- CPZr₃ (Cmcm): r2SCAN ρλ product along the least favorable axis 27.9 ×10⁻¹⁶ Ω m²